First-principles data

| compound | space group | system | method | remark | result |
|---|---|---|---|---|---|
| ScAgS2 | P-3m1, #164 | Mn-for-Sc substitution (MnSc) | r2SCAN with HSE06 band edges | - | number of unpaired electrons in the +1 charge state 3; number of unpaired electrons in the 0 charge state 4; number of unpaired electrons in the -1 charge state 5 |
| MoO3 | P63/m | interstitial Mo | r2SCAN with HSE06 band edges | further charges may be stable | number of unpaired electrons in the +6 charge state 0.00; number of unpaired electrons in the +5 charge state 1; number of unpaired electrons in the +3 charge state 3; number of unpaired electrons in the -1 charge state 1 |
| SrZrP2O8 | P-1, #2 | Sr on the Zr site (SrZr) | r2SCAN with HSE06 band edges | further charges may be stable | number of unpaired electrons in the -1 charge state 1; number of unpaired electrons in the -2 charge state 0.00 |
| Mo2Sr5N7 | P-1, #2 | N vacancy (VN), 2i position, fractional coordinates 0.47, 0.35, 0.42 | r2SCAN with HSE06 band edges | further charges may be stable | number of unpaired electrons in the +1 charge state 0.00; number of unpaired electrons in the 0 charge state 1 |
| TiSrSiO5 | C2/c, #15 | Li-for-Sr substitution (LiSr) | r2SCAN with HSE06 band edges | - | number of unpaired electrons in the +2 charge state 1; number of unpaired electrons in the +1 charge state 0.00; number of unpaired electrons in the 0 charge state 1; number of unpaired electrons in the -1 charge state 0.00 |
| Ga2Ba4O7 | P21/c, #14 | Cl-for-O substitution (ClO), reduced coordinates (0.01, 0.66, 0.18), position 4e | r2SCAN with HSE06 band edges | - | number of unpaired electrons in the +1 charge state 0.00; number of unpaired electrons in the 0 charge state 1; number of unpaired electrons in the -1 charge state 0.00 |
| Y2BaSi2O7F2 | P-1, #2 | Si vacancy (VSi), 2i position, fractional coordinates 0.27, 0.93, 0.22 | r2SCAN with HSE06 band edges | further charges may be stable | number of unpaired electrons in the +2 charge state 0.00; number of unpaired electrons in the +1 charge state 1; number of unpaired electrons in the 0 charge state 0.00; number of unpaired electrons in the -2 charge state 0.00; number of unpaired electrons in the -4 charge state 0.00 |
| Al2Ru | Fddd, #70 | C-for-Al substitution (CAl) | r2SCAN with HSE06 band edges | further charges may be stable | number of unpaired electrons in the -1 charge state 0.00; number of unpaired electrons in the -2 charge state 1 |